GGA-PBE gives Sc2NiRh [Fm-3m] (wavelength: 800, thickness: 10) a minimum ħω_p over polarizations of 5.58 eV, an optical reflectance for 800 nm light of 57 %, a LSPR quality factor −ε′/ε″ (λ = 800 nm) of 0.51, a L* of 66, an a* (+ red, − green) of 6 and a b* value of -1.
r2SCAN meta-GGA predicts that Ba1 Bi2 Mg1 [#139] (wavelength: 633, thickness: 10) has a minimum ħω_p over polarizations of 0.20 eV, a photon-energy span of the optically clear window above the lowest-lying plasmon mode of 0.00 eV, an optical reflectance for 633 nm light of 23 %, a LSPR quality factor −ε′/ε″ (λ = 633 nm) of 0.00, a L* of 61 and an a* (+ red, − green) of -2.